compound, symmetry, case, experiment, theory, remark, result
SbSe2, C2/m, -, -, r2SCAN+rVV10, -, "monolayer ionization energy 5.25 eV; 1L electron affinity 3.90 eV; monolayer thickness between outermost atomic centers 3.17 Å; basal spacing of the crystal 4.97 Å; d_min (interlayer, atom to atom) 3.42 Å"
VWO4, Pbcn, -, -, r²SCAN, -, G-modulus 116 GPa; E-modulus 300 GPa
Ga5AlP2As4, R3, +2.4% uniaxial strain along [1-100], -, HSE06, -, average transverse strain -0.523 %
NaCaCl3, R-3, -, -, HSE06, -, computed E_g 6.98 eV
substitutional Ni on the Ti site at the C54-TiSi2(010)/Si(001) interface, -, 1.35×10¹⁴/cm², -, r²SCAN, another sort of site lies lower; the contact is strongly strained; an idealized interface; this method failed its lab check, "interstitial site energy in the bulk-like region of Si, referenced to the main interfacial site 1.38 eV; E(X_Ti, C54-TiSi2 layer 1) − E(X, main interface site) 0.00 eV; relative energy E_rel on a lattice site in the 1st atomic plane of Si (main interface site taken as zero) -1.27 eV; relative energy of a dopant substituting for Ti in the 2nd atomic layer of C54 TiSi2 (main interface site = 0) 0.15 eV; relative energy of the substitutional impurity on the Ti site in the third atomic layer of C54-TiSi2, referenced to the main interface site 0.78 eV; ΔE(X_Ti, bulk C54-TiSi2), referenced to the main interface site 1.31 eV"
Ag4Au3In, Immm, -, -, r²SCAN, -, principal EFG component V_zz at the In site -1.35 ×10²¹ V/m²; quadrupole asymmetry parameter for indium 0.56; magnitude of C_Q(In) 25.2 MHz; highest zero-field quadrupole resonance frequency of the In nuclei 4.09 MHz
SrAg2Sn2, I4/mmm, -, -, r²SCAN, -, G-modulus 14.6 GPa; E-modulus 40.3 GPa; Poisson's ratio ν 0.38; D_calc 6.96 g/cm³; bulk modulus −V(∂P/∂V) 54.4 GPa; Ranganathan–Ostoja-Starzewski anisotropy index 0.66
Cu2CdGeS2Te2, Fmm2, -0.75% uniaxial deformation along [001], -, r²SCAN, -, average volume per atom 23.9 Å^3/atom
Y3Fe5O12, Ia-3d, using r2SCAN+D4 cell and atomic positions, "refractive index = 2.22 (single crystal, at 1153 nm)", HSE06, "on the structure from r²SCAN+D4, of the electrons alone, at long wavelengths", refr. index 2.15; optical anisotropy Δn 0.000
SrCo2As2, I4/mmm, -, -, RPA@PBEsol, doubtful: it includes the strain energy of another functional's geometry, ΔH_f -0.59 eV atom⁻¹
C10H18N8S2, C2/c, -, -, r2SCAN+rVV10 shifted to the HSE06 gap, -, photon energy at which the direct absorption coefficient reaches 1 μm⁻¹ 5.05 eV; computed absorption onset relative to the band gap 0.10 eV; photon energy at which the direct absorption coefficient reaches 10 μm⁻¹ 5.12 eV; direct-transition absorption coefficient α(589 nm) 0.00 per μm; ideal PCE at 0.5 μm absorber thickness (direct transitions only) 0.0 %
Cr2S3, R-3c, -, -, r²SCAN, -, per-atom electron population of the occupied Cr(3d) states 4.7; barycentre of the filled part of the Cr 3d band referenced to the valence band edge E_v -2.51 eV; per-atom electron population of the occupied S(3p) states 4.7; barycentre of the filled part of the S 3p band referenced to the valence band edge E_v -3.33 eV
La3SbS6, Cmc21, electrons, -, HSE06 + spin-orbit coupling, -, "Seebeck coefficient (1e+18 cm⁻³ doping, 900 K) -702 μV/K; Seebeck coefficient (1e+19 cm⁻³ doping, 900 K) -504 μV/K; Seebeck coefficient (1e+20 cm⁻³ doping, 900 K) -306 μV/K; Seebeck coefficient (1e+21 cm⁻³ doping, 900 K) -116 μV/K"
"a-Zr–Ga–W–O (16.5 at.% Zr, 8.4 at.% Ga, 7.4 at.% W and 67.7 at.% O)", -, -, -, r2SCAN+rVV10, a learned potential made the glass, material density 5.629 g/cm³; E-modulus 92.230 GPa; mean cation coordination number 5.684; average bond length 2.021 Å; ΔE_form -2.884 eV atom⁻¹
LaNiRhSb2, P4/nmm, -, -, r²SCAN, -, bulk modulus 111 GPa
NaFeO3, R-3, -, -, BEEF-vdW, -, average volume per atom 11.5 Å^3/atom
LaNi9Si3, C2/m, -, -, r²SCAN, -, DOS(E_F) 0.61 per eV per atom
Y2Cu4Zn5, Immm, -, -, r²SCAN, -, ε_2 at 3 eV excluding the intraband (Drude) term 7.5; ε_2 at 5 eV excluding the intraband (Drude) term 7.9
Mn2CoSn3, Cmmm, "(010) surface, outermost layer half a plane of CoSn, subsurface Sn", -, r²SCAN, -, specific surface energy 0.99 J/m2
Sr3Pt4In7, C2/m, -, -, r²SCAN, -, per-atom electron population of the occupied Pt(5d) states 9.2; centroid of the occupied Pt 5d PDOS (E_F = 0) -3.09 eV; per-atom electron population of the occupied In(5s) states 1.2; centroid of the occupied In 5s PDOS (E_F = 0) -5.65 eV; per-atom electron population of the occupied In(5p) states 2.2; centroid of the occupied In 5p PDOS (E_F = 0) -2.99 eV
Ag7Ga8RuTe4S12, P1, -, -, r²SCAN, -, D_calc 5.14 g/cm³; decomposition energy (negative if stable) 100 meV/atom; cohesive energy 3.40 eV atom⁻¹
Sc4Ir3Pt, P4/mmm, -, -, r²SCAN, -, avg. Bader charge (Sc) 1.64 e; avg. Bader charge (Ir) -1.67 e; avg. Bader charge (Pt) -1.56 e
ZrSe2, P-3m1, temperature: 300, -, r2SCAN+rVV10, -, "κ_ph ∥ c (300 K, BTE, r2SCAN) 2.23 W m-1 K-1"
Sm3Si2O6Cl5, C2/m, -, -, r²SCAN, -, G-modulus 28.0 GPa; E-modulus 71.1 GPa; Poisson's ratio ν 0.27; D_calc 3.97 g/cm³; bulk modulus −V(∂P/∂V) 49.7 GPa; Ranganathan–Ostoja-Starzewski anisotropy index 1.5